Simulation summary

HSE06 + SOC run on FeSn2(CN)6 (space group P-3, trigonal), n-type conduction finished: Seebeck coefficient at 600 K (doping 1e+18 per cm³) = -758 μV/K, Seebeck coefficient at 600 K (doping 1e+19 per cm³) = -560 μV/K, Seebeck coefficient at 600 K (doping 1e+20 per cm³) = -362 μV/K, Seebeck coefficient at 600 K (doping 1e+21 per cm³) = -172 μV/K
r2SCAN + SOC run on NaTaN2 (space group R-3m), electrons finished: Seebeck coefficient at 600 K (doping 1e+18 per cm³) = -663 μV/K, Seebeck coefficient at 600 K (doping 1e+19 per cm³) = -465 μV/K, Seebeck coefficient at 600 K (doping 1e+20 per cm³) = -272 μV/K, Seebeck coefficient at 600 K (doping 1e+21 per cm³) = -112 μV/K
HSE06 + SOC run on Ba2Zr3O8 (space group C2/m), electrons finished: Seebeck coefficient at 600 K (doping 1e+18 per cm³) = -674 μV/K, Seebeck coefficient at 600 K (doping 1e+19 per cm³) = -476 μV/K, Seebeck coefficient at 600 K (doping 1e+20 per cm³) = -283 μV/K, Seebeck coefficient at 600 K (doping 1e+21 per cm³) = -129 μV/K
HSE06 + SOC run on AgInGeS4 (space group I-4, tetragonal), holes in the valence band finished: Seebeck coefficient at 600 K (doping 1e+18 per cm³) = 796 μV/K, Seebeck coefficient at 600 K (doping 1e+19 per cm³) = 598 μV/K, Seebeck coefficient at 600 K (doping 1e+20 per cm³) = 400 μV/K, Seebeck coefficient at 600 K (doping 1e+21 per cm³) = 206 μV/K
r2SCAN + SOC run on Ba4SnF10 (space group I4/m, tetragonal), holes in the valence band (remark: The holes are so heavy that they may hop rather than move in bands, which the calculation assumes) finished: Seebeck coefficient at 600 K (doping 1e+18 per cm³) = 767 μV/K, Seebeck coefficient at 600 K (doping 1e+19 per cm³) = 568 μV/K, Seebeck coefficient at 600 K (doping 1e+20 per cm³) = 369 μV/K, Seebeck coefficient at 600 K (doping 1e+21 per cm³) = 161 μV/K
HSE06 + SOC run on Ag3PTe4 (space group Pmn21, orthorhombic), n-type conduction finished: Seebeck coefficient at 600 K (doping 1e+18 per cm³) = -504 μV/K, Seebeck coefficient at 600 K (doping 1e+19 per cm³) = -339 μV/K, Seebeck coefficient at 600 K (doping 1e+20 per cm³) = -192 μV/K, Seebeck coefficient at 600 K (doping 1e+21 per cm³) = -71 μV/K
r2SCAN + SOC run on HgS (space group P63/m), holes (remark: The undoped crystal's own electrons and holes change the coefficient by 10 μV/K or more up to 10¹⁸ per cm³ at 300 K, up to 10¹⁹ at 600 K and up to 10²⁰ at 900 K, and the second set's often at heavier doping and lower temperature too. Those values, of which some even have their sign reversed, hang on the gap, and on giving electrons and holes the same relaxation time. r2SCAN usually makes a gap too narrow. HSE06 gives these bands a gap of 0.67 eV) finished: Seebeck coefficient at 600 K (doping 1e+18 per cm³) = -16 μV/K, Seebeck coefficient at 600 K (doping 1e+19 per cm³) = 166 μV/K, Seebeck coefficient at 600 K (doping 1e+20 per cm³) = 127 μV/K, Seebeck coefficient at 600 K (doping 1e+21 per cm³) = 26 μV/K
HSE06 + SOC run on SrSb2 (space group P21/m, monoclinic), holes in the valence band finished: Seebeck coefficient at 600 K (doping 1e+18 per cm³) = -9 μV/K, Seebeck coefficient at 600 K (doping 1e+19 per cm³) = 54 μV/K, Seebeck coefficient at 600 K (doping 1e+20 per cm³) = 117 μV/K, Seebeck coefficient at 600 K (doping 1e+21 per cm³) = 42 μV/K
r2SCAN + SOC run on BaAu2Se2 (space group I41/amd), holes finished: Seebeck coefficient at 600 K (doping 1e+18 per cm³) = 653 μV/K, Seebeck coefficient at 600 K (doping 1e+19 per cm³) = 455 μV/K, Seebeck coefficient at 600 K (doping 1e+20 per cm³) = 261 μV/K, Seebeck coefficient at 600 K (doping 1e+21 per cm³) = 90 μV/K
r2SCAN + SOC run on Ba5B4O10F2 (space group C2/c, monoclinic), n-type conduction finished: Seebeck coefficient at 600 K (doping 1e+18 per cm³) = -632 μV/K, Seebeck coefficient at 600 K (doping 1e+19 per cm³) = -435 μV/K, Seebeck coefficient at 600 K (doping 1e+20 per cm³) = -243 μV/K, Seebeck coefficient at 600 K (doping 1e+21 per cm³) = -59 μV/K
r2SCAN + SOC run on α-TaO(PO4), n-type conduction finished: Seebeck coefficient at 600 K (doping 1e+18 per cm³) = -771 μV/K, Seebeck coefficient at 600 K (doping 1e+19 per cm³) = -573 μV/K, Seebeck coefficient at 600 K (doping 1e+20 per cm³) = -377 μV/K, Seebeck coefficient at 600 K (doping 1e+21 per cm³) = -194 μV/K
HSE06 + SOC run on Ba2SnSe2S2 (space group P21/m), holes finished: Seebeck coefficient at 600 K (doping 1e+18 per cm³) = 574 μV/K, Seebeck coefficient at 600 K (doping 1e+19 per cm³) = 377 μV/K, Seebeck coefficient at 600 K (doping 1e+20 per cm³) = 190 μV/K, Seebeck coefficient at 600 K (doping 1e+21 per cm³) = 48 μV/K
r2SCAN + SOC run on LiCa2C3H (space group P4/mbm, tetragonal), n-type conduction finished: Seebeck coefficient at 600 K (doping 1e+18 per cm³) = -658 μV/K, Seebeck coefficient at 600 K (doping 1e+19 per cm³) = -460 μV/K, Seebeck coefficient at 600 K (doping 1e+20 per cm³) = -264 μV/K, Seebeck coefficient at 600 K (doping 1e+21 per cm³) = -97 μV/K
r2SCAN + SOC run on SrNbO2N (space group Ima2, orthorhombic), n-type conduction (remark: The undoped crystal's own electrons and holes change the coefficient by 10 μV/K or more up to 10¹⁸ per cm³ at 900 K, and the second set's often at heavier doping and lower temperature too. Those values hang on the gap, and on giving electrons and holes the same relaxation time. r2SCAN usually makes a gap too narrow. HSE06 gives these bands a gap of 1.37 eV) finished: Seebeck coefficient at 600 K (doping 1e+18 per cm³) = -563 μV/K, Seebeck coefficient at 600 K (doping 1e+19 per cm³) = -367 μV/K, Seebeck coefficient at 600 K (doping 1e+20 per cm³) = -181 μV/K, Seebeck coefficient at 600 K (doping 1e+21 per cm³) = -64 μV/K
HSE06 + SOC run on Na3AlAs2 (space group Ibam, orthorhombic), n-type conduction finished: Seebeck coefficient at 600 K (doping 1e+18 per cm³) = -373 μV/K, Seebeck coefficient at 600 K (doping 1e+19 per cm³) = -196 μV/K, Seebeck coefficient at 600 K (doping 1e+20 per cm³) = -117 μV/K
r2SCAN + SOC run on CsTeF5 (space group Pnma), electrons finished: Seebeck coefficient at 600 K (doping 1e+18 per cm³) = -600 μV/K, Seebeck coefficient at 600 K (doping 1e+19 per cm³) = -402 μV/K, Seebeck coefficient at 600 K (doping 1e+20 per cm³) = -213 μV/K, Seebeck coefficient at 600 K (doping 1e+21 per cm³) = -62 μV/K
r2SCAN + SOC run on beta1-NiZn, holes in the valence band (remark: The undoped crystal's own electrons and holes change the coefficient by 10 μV/K or more up to 10²¹ per cm³ at 300 K, up to 10²¹ at 600 K and up to 10²¹ at 900 K, and the second set's often at heavier doping and lower temperature too. Those values, of which some even have their sign reversed, hang on the overlap, and on giving electrons and holes the same relaxation time) finished: Seebeck coefficient at 600 K (doping 1e+18 per cm³) = -7 μV/K, Seebeck coefficient at 600 K (doping 1e+19 per cm³) = -7 μV/K, Seebeck coefficient at 600 K (doping 1e+20 per cm³) = -7 μV/K, Seebeck coefficient at 600 K (doping 1e+21 per cm³) = -7 μV/K
r2SCAN + SOC run on AgInGeSe4 (space group I-4, tetragonal), n-type conduction finished: Seebeck coefficient at 600 K (doping 1e+18 per cm³) = -380 μV/K, Seebeck coefficient at 600 K (doping 1e+19 per cm³) = -194 μV/K, Seebeck coefficient at 600 K (doping 1e+20 per cm³) = -70 μV/K
r2SCAN + SOC run on Ge2OF4 (space group Cc, monoclinic), n-type conduction finished: Seebeck coefficient at 600 K (doping 1e+18 per cm³) = -668 μV/K, Seebeck coefficient at 600 K (doping 1e+19 per cm³) = -470 μV/K, Seebeck coefficient at 600 K (doping 1e+20 per cm³) = -273 μV/K, Seebeck coefficient at 600 K (doping 1e+21 per cm³) = -93 μV/K
r2SCAN + SOC run on Zn2Ti3O8 (space group P4332), holes finished: Seebeck coefficient at 600 K (doping 1e+18 per cm³) = 785 μV/K, Seebeck coefficient at 600 K (doping 1e+19 per cm³) = 587 μV/K, Seebeck coefficient at 600 K (doping 1e+20 per cm³) = 389 μV/K, Seebeck coefficient at 600 K (doping 1e+21 per cm³) = 193 μV/K
r2SCAN + SOC run on Sc2Se3 (space group C2/m), electrons (remark: The undoped crystal's own electrons and holes change the coefficient by 10 μV/K or more up to 10¹⁸ per cm³ at 900 K, and the second set's often at heavier doping and lower temperature too. Those values hang on the gap, and on giving electrons and holes the same relaxation time. r2SCAN usually makes a gap too narrow. HSE06 gives these bands a gap of 1.24 eV) finished: Seebeck coefficient at 600 K (doping 1e+18 per cm³) = -608 μV/K, Seebeck coefficient at 600 K (doping 1e+19 per cm³) = -412 μV/K, Seebeck coefficient at 600 K (doping 1e+20 per cm³) = -222 μV/K, Seebeck coefficient at 600 K (doping 1e+21 per cm³) = -68 μV/K
HSE06 + SOC run on Cs2UO2Br4 (space group P21/c, monoclinic), n-type conduction (remark: The electrons are so heavy that they may hop rather than move in bands, which the calculation assumes) finished: Seebeck coefficient at 600 K (doping 1e+18 per cm³) = -763 μV/K, Seebeck coefficient at 600 K (doping 1e+19 per cm³) = -564 μV/K, Seebeck coefficient at 600 K (doping 1e+20 per cm³) = -365 μV/K, Seebeck coefficient at 600 K (doping 1e+21 per cm³) = -156 μV/K
r2SCAN + SOC run on CaV2O6 (space group C2/m, monoclinic), holes in the valence band (remark: The holes are so heavy that they may hop rather than move in bands, which the calculation assumes) finished: Seebeck coefficient at 600 K (doping 1e+18 per cm³) = 855 μV/K, Seebeck coefficient at 600 K (doping 1e+19 per cm³) = 657 μV/K, Seebeck coefficient at 600 K (doping 1e+20 per cm³) = 459 μV/K, Seebeck coefficient at 600 K (doping 1e+21 per cm³) = 262 μV/K
r2SCAN + SOC run on Ba4BiPO (space group I4mm, tetragonal), n-type conduction (remark: The undoped crystal's own electrons and holes change the coefficient by 10 μV/K or more up to 10¹⁸ per cm³ at 600 K and up to 10¹⁹ at 900 K, and the second set's often at heavier doping and lower temperature too. Those values hang on the gap, and on giving electrons and holes the same relaxation time. r2SCAN usually makes a gap too narrow. HSE06 gives these bands a gap of 0.69 eV) finished: Seebeck coefficient at 600 K (doping 1e+18 per cm³) = -427 μV/K, Seebeck coefficient at 600 K (doping 1e+19 per cm³) = -255 μV/K, Seebeck coefficient at 600 K (doping 1e+20 per cm³) = -105 μV/K
HSE06 + SOC run on Sr2LaGaO5 (space group Fmmm, orthorhombic), holes in the valence band finished: Seebeck coefficient at 600 K (doping 1e+18 per cm³) = 699 μV/K, Seebeck coefficient at 600 K (doping 1e+19 per cm³) = 501 μV/K, Seebeck coefficient at 600 K (doping 1e+20 per cm³) = 307 μV/K, Seebeck coefficient at 600 K (doping 1e+21 per cm³) = 141 μV/K
HSE06 + SOC run on NaNb3O8 (space group Ibam, orthorhombic), n-type conduction finished: Seebeck coefficient at 600 K (doping 1e+18 per cm³) = -676 μV/K, Seebeck coefficient at 600 K (doping 1e+19 per cm³) = -478 μV/K, Seebeck coefficient at 600 K (doping 1e+20 per cm³) = -281 μV/K, Seebeck coefficient at 600 K (doping 1e+21 per cm³) = -103 μV/K
r2SCAN + SOC run on NaSCN·2H2O (space group C2/c), holes finished: Seebeck coefficient at 600 K (doping 1e+18 per cm³) = 729 μV/K, Seebeck coefficient at 600 K (doping 1e+19 per cm³) = 530 μV/K, Seebeck coefficient at 600 K (doping 1e+20 per cm³) = 332 μV/K, Seebeck coefficient at 600 K (doping 1e+21 per cm³) = 138 μV/K
HSE06 + SOC run on Ge3As2Se6 (space group R-3m), electrons finished: Seebeck coefficient at 600 K (doping 1e+18 per cm³) = -310 μV/K, Seebeck coefficient at 600 K (doping 1e+19 per cm³) = -372 μV/K, Seebeck coefficient at 600 K (doping 1e+20 per cm³) = -183 μV/K
r2SCAN + SOC run on SbB3O6 (space group C2, monoclinic), holes in the valence band finished: Seebeck coefficient at 600 K (doping 1e+18 per cm³) = 743 μV/K, Seebeck coefficient at 600 K (doping 1e+19 per cm³) = 545 μV/K, Seebeck coefficient at 600 K (doping 1e+20 per cm³) = 348 μV/K, Seebeck coefficient at 600 K (doping 1e+21 per cm³) = 162 μV/K
HSE06 + SOC run on La6MgGe2S14 (space group P3, trigonal), holes in the valence band finished: Seebeck coefficient at 600 K (doping 1e+18 per cm³) = 588 μV/K, Seebeck coefficient at 600 K (doping 1e+19 per cm³) = 391 μV/K, Seebeck coefficient at 600 K (doping 1e+20 per cm³) = 208 μV/K, Seebeck coefficient at 600 K (doping 1e+21 per cm³) = 72 μV/K
r2SCAN + SOC run on Cu2GeTe3 (space group Imm2, orthorhombic), holes in the valence band (remark: The undoped crystal's own electrons and holes change the coefficient by 10 μV/K or more up to 10²¹ per cm³ at 300 K, up to 10²¹ at 600 K and up to 10²¹ at 900 K, and the second set's often at heavier doping and lower temperature too. Those values, of which some even have their sign reversed, hang on the overlap, and on giving electrons and holes the same relaxation time. r2SCAN can close a real gap) finished: Seebeck coefficient at 600 K (doping 1e+18 per cm³) = -1 μV/K, Seebeck coefficient at 600 K (doping 1e+19 per cm³) = -1 μV/K, Seebeck coefficient at 600 K (doping 1e+20 per cm³) = 4 μV/K, Seebeck coefficient at 600 K (doping 1e+21 per cm³) = 37 μV/K
HSE06 + SOC run on Sr3Al2MoO9 (space group P-3m1, trigonal), n-type conduction finished: Seebeck coefficient at 600 K (doping 1e+18 per cm³) = -781 μV/K, Seebeck coefficient at 600 K (doping 1e+19 per cm³) = -583 μV/K, Seebeck coefficient at 600 K (doping 1e+20 per cm³) = -386 μV/K, Seebeck coefficient at 600 K (doping 1e+21 per cm³) = -197 μV/K